Calculated properties

Boltzmann equation in r2SCAN gives Cs$_{2}$CuNbTe$_{4}$ (Pca2$_{1}$) (temperature: 300) a r2SCAN direction-averaged lattice thermal conductivity κ$_{L}$ at 300 K of 0.17 W/mK, a minimum over directions of the lattice thermal conductivity κ$_{l}$ at 300 K from r2SCAN Boltzmann transport of 0.15 W/mK, a max-to-min anisotropy ratio of the phonon thermal conductivity at 300 K from r²SCAN BTE calculations of 1.23, a mean relative phonon linewidth at 300 K (BTE, r2SCAN) of 6.07 % and a proportion of κ$_{L}$ due to wave-like phonon tunnelling at 300 K (Boltzmann equation, r2SCAN) of 49.32 %.
Boltzmann equation in r2SCAN gives Cs$_{2}$SmReN$_{4}$ (Pmn2$_{1}$) (temperature: 300) a r2SCAN direction-averaged lattice thermal conductivity κ$_{L}$ at 300 K of 0.73 W/mK, a minimum over directions of the lattice thermal conductivity κ$_{l}$ at 300 K from r2SCAN Boltzmann transport of 0.67 W/mK, a max-to-min anisotropy ratio of the phonon thermal conductivity at 300 K from r²SCAN BTE calculations of 1.20, a mean relative phonon linewidth at 300 K (BTE, r2SCAN) of 5.46 % and a proportion of κ$_{L}$ due to wave-like phonon tunnelling at 300 K (Boltzmann equation, r2SCAN) of 39.79 %.